Formula, Symmetry, Case, Functional, "Lattice thermal conductivity along the c axis at 300 K (BTE, HSE06) [W m-1 K-1]"
AgAlSe2, Pna21, temperature: 300, HSE06 hybrid DFT, 1.11
InAlN2 (indium aluminum nitride), No. 122, temperature: 300, HSE06 hybrid DFT, 54.43